Task: estimate the PET-OMAD-S+D3(BJ) (machine-learned potential) result for monoclinic In<sub>2</sub>SeS in P2<sub>1</sub>/m.
Answer: cell volume V (8 atoms) 209.3 Å³

Q: What does DFT (r2SCAN) give for tetragonal In<sub>2</sub>Ga<sub>2</sub>P<sub>3</sub>As in I-4m2?
A: The cell volume V is 755.0 Å³ and the number of atoms in the cell is 32.

Q: What does DFT-PBEsol give for monoclinic CdZnSr<sub>4</sub>P<sub>2</sub>As<sub>2</sub> in Pm?
A: The cell volume V is 278.6 Å³ and the number of formula units Z is 1.

Q: What does optPBE-vdW give for hexagonal SnMo<sub>4</sub>GeC<sub>2</sub> in P-6m2?
A: The cell volume V (8 atoms) is 114.7 Å³.

Task: estimate the r²SCAN+U result for monoclinic Ce<sub>2</sub>HCl<sub>3</sub> in C2/m.
Answer: cell volume V 619.7 Å³ and number of atoms in the cell 24

Task: estimate the DFT-PBEsol result for orthorhombic SnAg<sub>6</sub>Sb in Pmm2.
Answer: cell volume V (Z = 1) 147.1 Å³

Q: What does DFT-PBE give for rhombohedral PtNi in R-3m?
A: The cell volume V (hexagonal axes) is 163.3 Å³ and the number of formula units Z is 6.

Task: estimate the SevenNet-l3i5 (machine-learned potential) result for tetragonal Ag<sub>2</sub>Lu<sub>2</sub>Sr<sub>3</sub>O<sub>5</sub>Se<sub>2</sub> in I4/mmm.
Answer: cell volume V 519.4 Å³ and number of atoms in the cell 28

Q: What does EAM (force field) give for tetragonal Fe<sub>3</sub>Ta<sub>2</sub>Zr in P4/mmm?
A: The cell volume V is 86.60 Å³ and the number of atoms in the cell is 6.

Task: estimate the PET-OMat-S (machine-learned potential) result for monoclinic MnKS<sub>2</sub> in C2/c.
Answer: cell volume V (16 atoms) 393.6 Å³

Task: estimate the Tersoff (force field) result for trigonal GeSi<sub>2</sub> in P-3m1.
Answer: cell volume V (6 atoms) 125.1 Å³ and volume per atom 20.85 Å³

Q: What does MACE-MPA-0 (machine-learned potential) give for tetragonal Cu<sub>3</sub>Ni<sub>4</sub>Fe in P4/mmm?
A: The cell volume V (8 atoms) is 91.81 Å³.

Task: estimate the DFT (r2SCAN) result for tetragonal AmLiF<sub>4</sub> in I4<sub>1</sub>/a.
Answer: cell volume V (24 atoms) 313.2 Å³ and volume per atom 13.05 Å³

Q: What does r²SCAN+rVV10 give for hexagonal Au<sub>2</sub>K in P6/mmm?
A: The cell volume V is 80.22 Å³ and the number of formula units Z is 1.

Q: What does DFT (r2SCAN) give for trigonal YKSb<sub>4</sub>O<sub>12</sub> in P-31m?
A: The cell volume V is 260.8 Å³, the number of formula units Z is 1 and the volume per atom is 14.49 Å³.

Q: What does DFT (r2SCAN) give for trigonal CdZn<sub>5</sub>Se<sub>6</sub> in P31m?
A: The cell volume V (12 atoms) is 284.1 Å³.

Task: estimate the r²SCAN+U result for KFe2SbO5 in C2/c.
Answer: cell volume V (36 atoms) 547.9 Å³

Q: What does DFT (r2SCAN) give for ScZr3Sb2 in I4mm?
A: The cell volume V (Z = 2) is 273.7 Å³.

Task: estimate the PBE+D3(BJ) result for rhombohedral TaSeS in R3m.
Answer: cell volume V (hexagonal axes, 18 atoms) 356.4 Å³ and volume per atom 19.80 Å³

Task: estimate the PBE+D3 result for tetragonal Al<sub>4</sub>Ba in I4/mmm.
Answer: cell volume V (10 atoms) 232.4 Å³

Q: What does OFR2 give for cubic AlSrNaH<sub>6</sub> in F-43m?
A: The cell volume V is 392.3 Å³, the number of atoms in the cell is 36 and the volume per atom is 10.90 Å³.

Task: estimate the DFT-PBE result for CdAgCu2 in P4/mmm (remark: doubtful: it relaxed to a cell whose proportions differ from the given one's by over 8%).
Answer: cell volume V 61.50 Å³ and number of atoms in the cell 4

Task: estimate the hybrid DFT (HSE06) result for VRe8 in I4/mmm.
Answer: cell volume V (Z = 2) 260.3 Å³

Q: What does BEEF-vdW give for Rb4ClBr3 in Pm-3m?
A: The cell volume V (8 atoms) is 344.9 Å³.